{"compound": "MnSn₄Te₅", "space_group": "I4", "method": "r²SCAN", "remark": "other calculations of this phase find no net moment", "net moment [μB/formula unit]": 5.0}
{"compound": "IrCo₂", "space_group": "I4/mcm", "method": "GGA-PBE", "remark": "another spin order may be lower", "magnetic moment per formula unit [μB]": 3.82}
{"compound": "BaAg₂GeS₄", "space_group": "I4̄2m", "method": "r²SCAN", "total magnetic moment [μB/formula unit]": 0.00}
{"compound": "Fe₂Co₄AlSi", "space_group": "P4/mmm", "method": "r²SCAN", "magnetic moment [μB/formula unit]": 11.00}
{"compound": "TiTaO4", "space_group": "P-4m2", "method": "GGA-PBE", "remark": "another spin order may be lower", "total magnetic moment [μB/formula unit]": 0.91}
{"compound": "Co₂Br₃I", "space_group": "P6̄m2", "method": "GGA-PBE", "remark": "another spin order may be lower", "total magnetic moment [μB/formula unit]": 2.82}
{"compound": "Cs₂Ge₂SiO₇", "space_group": "P1̄", "method": "r²SCAN+rVV10", "net moment [μB/formula unit]": 0.00}
{"compound": "PbHfV2O8", "space_group": "P21/c", "method": "r²SCAN+U", "total magnetic moment [μB per formula unit]": 0.00}
{"compound": "EuCo₉Ge₂", "space_group": "I4₁/amd", "method": "PBE+U", "remark": "another spin order may be lower", "total spin moment [μB/formula unit]": 3.80}
{"compound": "FeTi₂Si₂", "space_group": "P4/mbm", "method": "r²SCAN", "remark": "other calculations of this phase find no net moment", "total spin moment [μB per formula unit]": 1.90}
{"compound": "Ag₃V₂F₁₄", "space_group": "P1̄", "method": "r²SCAN+U", "remark": "the magnetic order is undecided", "magnetic moment [μB per formula unit]": 1.00}
{"compound": "RuTeS", "space_group": "Pca21", "method": "r²SCAN+rVV10", "net moment [μB per formula unit]": 0.00}
{"compound": "BiPd₂Te₂", "space_group": "P6₃/mmc", "method": "r²SCAN", "total magnetic moment per formula unit [μB]": 0.00}
{"compound": "Zr₅Sn₃O", "space_group": "P6₃/mcm", "method": "r²SCAN", "total magnetic moment per formula unit [μB]": 0.00}
{"compound": "Sc₂W", "space_group": "P4/nmm", "method": "r²SCAN", "remark": "the magnetic order is undecided", "net magnetic moment per formula unit [μB]": 1.7}
{"compound": "Ni₂Co₃Al₅", "space_group": "P6̄m2", "method": "DFT-LDA", "remark": "another spin order may be lower", "magnetic moment [μB per formula unit]": 5.40}
{"compound": "Cs2TlAlF6", "space_group": "Fm-3m", "method": "HSE", "net moment [μB per formula unit]": 0.00}
{"compound": "ReHg8As7P8", "space_group": "P1", "method": "r²SCAN+rVV10", "net magnetic moment [μB/formula unit]": 0.00}
{"compound": "CuAuF₄", "space_group": "C2/m", "method": "HSE03", "magnetic moment per formula unit [μB]": 0.00}
{"compound": "FePtSb₄", "space_group": "P2/m", "method": "r²SCAN", "net magnetic moment [μB per formula unit]": 0.00}
{"compound": "SnGeF₆", "space_group": "R3̄", "method": "r²SCAN+rVV10", "net magnetic moment per formula unit [μB]": 0.00}
{"compound": "WCo₂Pt", "space_group": "I4̄m2", "method": "GGA-PBEsol", "net moment per formula unit [μB]": 1.37}
{"compound": "LaPt3S4", "space_group": "Pm-3n", "method": "r²SCAN", "total magnetic moment [μB/formula unit]": 0.00}
{"compound": "Mo3Mn", "space_group": "P4/nmm", "method": "r²SCAN", "net moment [μB per formula unit]": 0.00}